Calculated properties

SnSiC (No. 44) by HSE06 hybrid DFT -> volume of the unit cell (Z = 4) 203.4 Å³
CsPd3Pb2 (P-3m1) by r²SCAN+rVV10 -> volume of the unit cell (Z = 1) 159.8 Å³
TiScGe₄ (No. 38) by r2SCAN meta-GGA -> volume of the unit cell 206.2 Å³, number of formula units Z 2, volume per atom 17.18 Å³
La3SbBi2 (P-3m1) by HSE06 hybrid DFT -> volume of the unit cell 215.5 Å³, number of formula units Z 1, volume per atom 35.92 Å³